Computed values

Hf$_3$Sc$_4$S$_{12}$ in C2/m, element: S / r2SCAN+D4 / energy of a vacancy of S in a face: 4.07 eV